DFT results

Sr2Cu2Ag [Immm, #71] was studied in r²SCAN, where its magnitude of e²qQ/h at the Cu site equals 27.7 MHz, its max. NQR freq. (Cu) equals 14.3 MHz, its EFG tensor eigenvalue Vzz for Ag equals 8.53 ×10²¹ V/m² and its silver electric field gradient (EFG) asymmetry parameter equals 0.70.

Within r²SCAN, Sr2PtScO6 [C2/m, #12] is found to have a magnitude of e²qQ/h at the Sc site of 1.89 MHz and a max. NQR freq. (Sc) of 0.403 MHz.

Within r2SCAN+U+rVV10, Cs4MnSbCl12 [P4/mmm, #123] is found to have a magnitude of e²qQ/h at the Mn site of 54.6 MHz, a max. NQR freq. (Mn) of 16.4 MHz, an EFG tensor eigenvalue Vzz for Sb of -3.31 ×10²¹ V/m², an antimony electric field gradient (EFG) asymmetry parameter of 0.00, a magnitude of e²qQ/h at the Sb site of 43.4 MHz and a max. NQR freq. (Sb) of 13.0 MHz.

Within r²SCAN, NaSb2F7·H2O [P21/c, #14] is found to have a magnitude of e²qQ/h at the O site of 7.41 MHz and a max. NQR freq. (O) of 1.99 MHz.

Within r²SCAN, Ti2VCo [P4/mmm, #123] is found to have a magnitude of e²qQ/h at the V site of 4.48 MHz, a max. NQR freq. (V) of 0.960 MHz, an EFG tensor eigenvalue Vzz for Co of -2.97 ×10²¹ V/m², a cobalt electric field gradient (EFG) asymmetry parameter of 0.00, a magnitude of e²qQ/h at the Co site of 30.1 MHz and a max. NQR freq. (Co) of 6.46 MHz.

SrBiMnSbO6 [Pc] was studied in r2SCAN+U, where its magnitude of e²qQ/h at the Bi site equals 147 MHz, its max. NQR freq. (Bi) equals 23.3 MHz, its EFG tensor eigenvalue Vzz for Mn equals -1.07 ×10²¹ V/m², its manganese electric field gradient (EFG) asymmetry parameter equals 0.84, its magnitude of e²qQ/h at the Mn site equals 8.56 MHz and its max. NQR freq. (Mn) equals 2.32 MHz.

ScCo3GeC [P6/mmm, #191] was studied in r²SCAN, where its magnitude of e²qQ/h at the Ge site equals 63.5 MHz, its max. NQR freq. (Ge) equals 10.6 MHz, its EFG tensor eigenvalue Vzz for C equals -0.12 ×10²¹ V/m² and its carbon electric field gradient (EFG) asymmetry parameter equals 0.00.

Sc2ZrFe9 [R-3m, #166] was studied in r²SCAN, where its magnitude of e²qQ/h at the Zr site equals 31.2 MHz and its max. NQR freq. (Zr) equals 9.36 MHz.

Within r²SCAN, Nb5Ge3B [P63/mcm, #193] is found to have a magnitude of e²qQ/h at the B site of 0.610 MHz and a max. NQR freq. (B) of 0.305 MHz.

Within r2SCAN+rVV10, C4H14N2O6S2Zn [C2/c, #15] is found to have a magnitude of e²qQ/h at the Zn site of 7.78 MHz, a max. NQR freq. (Zn) of 2.28 MHz, an EFG tensor eigenvalue Vzz for S of -21.0 ×10²¹ V/m², a sulfur electric field gradient (EFG) asymmetry parameter of 0.13, a magnitude of e²qQ/h at the S site of 35.2 MHz and a max. NQR freq. (S) of 17.6 MHz.

Within r²SCAN, SrLaAgAu [Amm2] is found to have a magnitude of e²qQ/h at the La site of 25.8 MHz, a max. NQR freq. (La) of 5.44 MHz and an EFG tensor eigenvalue Vzz for Ag of 5.18 ×10²¹ V/m².

Within r²SCAN, NiCu [Pmmn] is found to have a magnitude of e²qQ/h at the Cu site of 2.72 MHz and a max. NQR freq. (Cu) of 1.45 MHz.

Ag2CdIn2 [C2/m, #12] was studied in r²SCAN, where its magnitude of e²qQ/h at the In site equals 190 MHz and its max. NQR freq. (In) equals 31.7 MHz.

BaCoP2O7 [P-1, #2] was studied in r2SCAN+U, where its magnitude of e²qQ/h at the Co site equals 89.8 MHz and its max. NQR freq. (Co) equals 18.2 MHz.

Th2Pd [I4/mcm, #140] was studied in r²SCAN, where its magnitude of e²qQ/h at the Pd site equals 85.7 MHz and its max. NQR freq. (Pd) equals 25.7 MHz.

MgTaNbO6 [P21212, #18] was studied in r²SCAN, where its magnitude of e²qQ/h at the Nb site equals 55.7 MHz and its max. NQR freq. (Nb) equals 9.20 MHz.

VNiZn2 [P4/mmm] was studied in r²SCAN, where its magnitude of e²qQ/h at the Ni site equals 8.87 MHz, its max. NQR freq. (Ni) equals 4.44 MHz, its EFG tensor eigenvalue Vzz for Zn equals -3.35 ×10²¹ V/m², its zinc electric field gradient (EFG) asymmetry parameter equals 0.00, its magnitude of e²qQ/h at the Zn site equals 9.88 MHz and its max. NQR freq. (Zn) equals 2.96 MHz.

Within r²SCAN, La2YCo2B2N3 [I4/mmm] is found to have a magnitude of e²qQ/h at the B site of 0.934 MHz and a max. NQR freq. (B) of 0.467 MHz.

Within r²SCAN, LaNi2In [Pmma, #51] is found to have a magnitude of e²qQ/h at the In site of 116 MHz and a max. NQR freq. (In) of 19.4 MHz.

LiAg5Br2Cl4 [Amm2, #38] was studied in r2SCAN+rVV10, where its magnitude of e²qQ/h at the Br site equals 105 MHz and its max. NQR freq. (Br) equals 55.4 MHz.

NbPt2Cu [P4/mmm, #123] was studied in r²SCAN, where its magnitude of e²qQ/h at the Cu site equals 3.15 MHz and its max. NQR freq. (Cu) equals 1.58 MHz.

Within r²SCAN, ScCoAl3 [Pnma, #62] is found to have a magnitude of e²qQ/h at the Co site of 30.4 MHz and a max. NQR freq. (Co) of 5.84 MHz.

Within r²SCAN, Co2Ni [Cmcm, #63] is found to have a magnitude of e²qQ/h at the Ni site of 1.18 MHz and a max. NQR freq. (Ni) of 0.657 MHz.

Within r²SCAN, La2MnRh4Sb3 [P-4m2, #115] is found to have a magnitude of e²qQ/h at the Mn site of 25.7 MHz and a max. NQR freq. (Mn) of 7.69 MHz.